Computed values

According to WC, BaSrZn2SiSn (space group P3m1) has a unit-cell volume of 158.7 Å³ and a number of formula units Z of 1.

According to r2SCAN meta-GGA, Cs2AgPtO4 (space group Amm2) has a unit cell volume of 390.2 Å³, a number of atoms in the cell of 16 and a volume per atom of 24.39 Å³.